Computed values

Within r2SCAN meta-GGA, Gd₂Si₂O₇ (P2₁/c, #14) is found to have a m_h* (20° from a) of 3.1 m0, a hole effective mass at 20° from the c* axis of 7.9 m0 and a m_h* along b of 11 m0.
TaZrMn₄ (F4̄3m, #216) was studied in SevenNet-l3i5 (machine-learned potential), where its Hill-averaged shear modulus G_H equals 32.69 GPa, its isotropic Young's modulus in the Voigt–Reuss–Hill (VRH) scheme equals 92.49 GPa, its elastic stiffness coefficient c11 equals 211.9 GPa, its elastic stiffness coefficient c12 equals 164.4 GPa, its elastic stiffness coefficient c44 equals 40.52 GPa and its polycrystalline Poisson's ratio ν (Hill average) equals 0.414.
Within HSE06 hybrid DFT, V₃O₅F (Pmn2₁, #31) is found to have an electronic part of the relative permittivity (ε_el) of 6.71, an index of refraction (n) of 2.59, a birefringence Δn of 0.159, a reflectance R (hν < E_g) of 0.196 and an electronic polarizability α_e of 14.4 Å³ per formula unit.
Au₄H₄SeS₃ (Cm, #8) ((100)-plane biaxial strain: -2.4%, cell clamped out of plane) was studied in r²SCAN+D3(BJ), where its lowest zone-center optical phonon frequency (negative if imaginary) equals 39.00 cm-1.
Within diffusion Monte Carlo on cohesion (with LDA's fixed nodes), Li₄Ca₃Si₂N₆ (C2/m, #12) is found to have an E_coh (DMC) of 4.52 eV atom⁻¹.
Ag(001)/polar orthorhombic hafnia-structured HfO₂(210) was studied in r²SCAN+rVV10 (remark: this method failed a lab check: a work of adhesion's change between two substrates), where its work of separation (WoS) equals 0.92 J/m^2, its min(W_sep, 2γ_metal) equals 0.92 J/m^2 and its Young contact angle θ_Y equals 107 deg.
Within DFT-LDA, CsRbAu2 (R-3m) (compare: mixture) is found to have a band gap calculated within the local density approximation of 1.66 eV.
Within r²SCAN+U, BaNi₄O₈ (R3̄m, #166) is found to have a calculated smallest direct gap of 0.48 eV.
Within r²SCAN+rVV10, PdBrF (R3̄m, #166) is found to have a hull distance of 64 meV/atom, an energy of cohesion of 3.12 eV atom⁻¹ and a density of 5.34 g/cm3.
Within r2SCAN meta-GGA, one oxygen and one sulfur atom with their lattice sites swapped in Bi₂O₂S (Pnnm, #58) (charge: 0) is found to have an antisite pair formation energy (nearby sites) of 2.59 eV.
Within r²SCAN+U, Ag₄Ni₃Sb₂O₁₀ (C2/m, #12) is found to have a hull distance of 0.0 meV/atom, a density of 6.62 g/cm3 and a formation energy E_f calculated with spin–orbit coupling (SOC) of -1.125 eV atom⁻¹.
Within r²SCAN+rVV10, the tetragonal ZrO₂(100)/CuGaS₂(110) interface is found to have a work of interfacial separation of 1.50 J/m^2, a minimum atom–atom distance between film and substrate of 1.87 Å and an interface dipole (ID) of -2.01 eV.
Within MACE-MPA-0 (machine-learned potential), Co₂NiAl (P4/mmm, #123) (pressure: 12 GPa) (remark: doubtful: it relaxed to a cell whose proportions differ from the given one's by over 8%) is found to have a lowest zone-center optical phonon frequency (negative if imaginary) of 173.6 cm-1.
an amorphous SiO₂/HfO₂ stack with an oxide layer whose cations are 75% tellurium and 25% boron was studied in r2SCAN meta-GGA (remark: a learned potential made the glass), where its shift in threshold voltage equals -0.722 V, its thickness gain equals 3.26 Å and its excess energy per cation over the crystalline oxide equals -0.168 eV.
Free holes in YSF (P6₃/mmc, #194) was studied in r²SCAN with spin–orbit coupling, where its S (900 K, doping 1e+18 cm⁻³) equals 694 uV/K, its S (900 K, doping 1e+19 cm⁻³) equals 497 uV/K, its S (900 K, doping 1e+20 cm⁻³) equals 302 uV/K and its S (900 K, doping 1e+21 cm⁻³) equals 125 uV/K.
C9H13Cl2CuN3 (P-1) was studied in r²SCAN+rVV10, where its formation energy equals -0.19 eV atom⁻¹.
Within r²SCAN+rVV10 shifted to the HSE06 gap, Ag₂AuNpCl₈ (P1̄, #2) is found to have a calculated optical absorption onset relative to E_g of 0.09 eV, a photon energy at which the direct absorption coefficient reaches 10 μm⁻¹ of 3.18 eV, an α_dir(589 nm) of 3.8 per μm and a limiting efficiency of a 0.5-micrometre-thick solar cell based on the direct absorption spectrum of 19.0 %.
Mg₃Cu₄Ge₂ (P6̄2m, #189) was studied in r2SCAN meta-GGA, where its reflectance at 450 nm equals 52 %, its reflectance at 550 nm equals 67 %, its reflectance at 633 nm equals 65 % and its reflectance at 650 nm equals 65 %.
Within MS-B86bl, a neutral P vacancy defect (site 2 of 6) in In₄GaAlP₆ (P3m1, #156) (48-atom supercell, elemental reference states) (remark: doubtful: it includes the strain energy of another functional's geometry) is found to have a defect formation enthalpy ΔH_f of 2.26 eV.
Fe₂Ni₅Pt₄ (C2/m, #12) was studied in r2SCAN meta-GGA, where its single-crystal elastic constant C11 equals 365 GPa, its single-crystal elastic constant C12 equals 184 GPa, its single-crystal elastic constant C13 equals 129 GPa, its single-crystal elastic constant C22 equals 302 GPa, its single-crystal elastic constant C23 equals 189 GPa and its single-crystal elastic constant C33 equals 337 GPa.
Rb₃TlTh₂S₆ (C2/m, #12) was studied in r²SCAN+rVV10, where its hull distance equals 31 meV/atom, its energy of cohesion equals 4.78 eV atom⁻¹, its density equals 5.07 g/cm3 and its formation energy E_f calculated with spin–orbit coupling (SOC) equals -1.770 eV atom⁻¹.
Free holes in ZnInAlTeSe₃ (P1, #1) was studied in r²SCAN with spin–orbit coupling, where its maximum power factor per unit relaxation time (PF/τ) at 300 K equals 10 ×10¹⁰ W/(m K² s), its maximum power factor per unit relaxation time (PF/τ) at 600 K equals 30 ×10¹⁰ W/(m K² s) and its maximum power factor per unit relaxation time (PF/τ) at 900 K equals 47 ×10¹⁰ W/(m K² s).
V5O6 (P3112) was studied in r2SCAN meta-GGA, where its volume equals 10.1 A^3/atom.
Mn₇C₃ (Pnma, #62) was studied in r2SCAN meta-GGA, where its nearest-neighbour bond length d(Mn–C) equals 1.99 Å.